First-principles data

tetragonal Al2BiSb [I-42d] | r2SCAN+rVV10 and r2SCAN | Froehlich coupling parameter of the electron polaron: 0.042 | polaron binding energy E_pol (electron): 1.5 meV | polaron-renormalized electron effective mass: 0.062 m_e | hole polaron coupling constant (Froehlich alpha): 0.105 | hole-polaron binding energy Eb: 3.8 meV | m_pol (holes): 0.36 m_e
3C-silicon carbide | r²SCAN | Froehlich coupling parameter of the electron polaron: 0.304 | polaron binding energy E_pol (electron): 37 meV | polaron-renormalized electron effective mass: 0.31 m_e | hole polaron coupling constant (Froehlich alpha): 0.518 | hole-polaron binding energy Eb: 63 meV | m_pol (holes): 0.85 m_e
monoclinic gallium niobate [C2/m] | r²SCAN | Froehlich coupling parameter of the electron polaron: 3.69 | polaron binding energy E_pol (electron): 315 meV | average ħω_LO: 82 meV
monoclinic gold(III) phosphate [C2/c] | r²SCAN | Froehlich coupling parameter of the electron polaron: 2.60 | average ħω_LO: 87 meV
Ba2P2O7 [Pnma] | r²SCAN | Froehlich coupling parameter of the electron polaron: 3.51 | polaron binding energy E_pol (electron): 165 meV | polaron-renormalized electron effective mass: 1.2 m_e | hole polaron coupling constant (Froehlich alpha): 10.4 | average ħω_LO: 45 meV
monoclinic BaBi2O4 [C2/m] | r2SCAN+rVV10 and r2SCAN | Froehlich coupling parameter of the electron polaron: 1.92 | polaron binding energy E_pol (electron): 95 meV | polaron-renormalized electron effective mass: 0.73 m_e | average ħω_LO: 50 meV
rhombohedral bismuth scandate [R3m] | r²SCAN | Froehlich coupling parameter of the electron polaron: 1.47 | polaron binding energy E_pol (electron): 101 meV | polaron-renormalized electron effective mass: 0.67 m_e | hole polaron coupling constant (Froehlich alpha): 2.71 | hole-polaron binding energy Eb: 189 meV | m_pol (holes): 3.0 m_e
monoclinic GaZrF5 [P21/c] | r²SCAN | Froehlich coupling parameter of the electron polaron: 9.94 | hole polaron coupling constant (Froehlich alpha): 15.2 | average ħω_LO: 44 meV
Na3MoO4F [Pnma] | r²SCAN | Froehlich coupling parameter of the electron polaron: 12.8 | hole polaron coupling constant (Froehlich alpha): 10.5 | average ħω_LO: 45 meV
orthorhombic SrTb2S4 [Pnma] | r²SCAN | Froehlich coupling parameter of the electron polaron: 1.86 | polaron binding energy E_pol (electron): 64 meV | polaron-renormalized electron effective mass: 0.78 m_e | hole polaron coupling constant (Froehlich alpha): 2.57 | hole-polaron binding energy Eb: 92 meV | average ħω_LO: 34 meV
monoclinic Rb5SiO4(OH) [C2/m] | r²SCAN | Froehlich coupling parameter of the electron polaron: 3.63 | polaron binding energy E_pol (electron): 140 meV | polaron-renormalized electron effective mass: 1.1 m_e | average ħω_LO: 37 meV
chalcopyrite MgSnP2 | r²SCAN | Froehlich coupling parameter of the electron polaron: 0.216 | polaron binding energy E_pol (electron): 9.5 meV | polaron-renormalized electron effective mass: 0.18 m_e | hole polaron coupling constant (Froehlich alpha): 0.376 | hole-polaron binding energy Eb: 17 meV | average ħω_LO: 44 meV
tetragonal lutetium oxyiodide [P4/nmm] | r2SCAN+rVV10 and r2SCAN | Froehlich coupling parameter of the electron polaron: 5.69 | hole polaron coupling constant (Froehlich alpha): 3.25 | hole-polaron binding energy Eb: 90 meV | average ħω_LO: 26 meV
hexagonal Er3CuSiS7 [P63] | r²SCAN | Froehlich coupling parameter of the electron polaron: 1.45 | polaron binding energy E_pol (electron): 46 meV | polaron-renormalized electron effective mass: 0.96 m_e | hole polaron coupling constant (Froehlich alpha): 1.86 | hole-polaron binding energy Eb: 59 meV | m_pol (holes): 1.6 m_e
tetragonal La2Hf2O5Se2 [I4/mmm] | r²SCAN | Froehlich coupling parameter of the electron polaron: 1.91 | polaron binding energy E_pol (electron): 108 meV | polaron-renormalized electron effective mass: 1.1 m_e
tetragonal BaScO2F [P4/mmm] | r²SCAN | Froehlich coupling parameter of the electron polaron: 3.78 | polaron binding energy E_pol (electron): 223 meV | hole polaron coupling constant (Froehlich alpha): 5.34 | hole-polaron binding energy Eb: 307 meV | average ħω_LO: 55 meV
BaSbF7 [P-1] | r²SCAN | Froehlich coupling parameter of the electron polaron: 6.70 | average ħω_LO: 30 meV